- BaAl2ZrO6 (R32): rigid-ion Morse (force field) volume of the conventional unit cell (hexagonal axes) 327.7 Å³, number of formula units Z 3
- Al$_{4}$NPSb$_{2}$ (No. 6): MACE-MPA-0 (machine-learned potential) unit cell volume (8 atoms) 171.9 Å³
- Zn2Hg4Se5Te (P3m1): r2SCAN volume of the conventional unit cell 337.9 Å³, number of atoms in the cell 12
- Ru$_{3}$Se$_{5}$F$_{2}$ (No. 4): r2SCAN+rVV10 unit cell volume 1391 Å³, number of atoms in the cell 80, volume per atom 17.39 Å³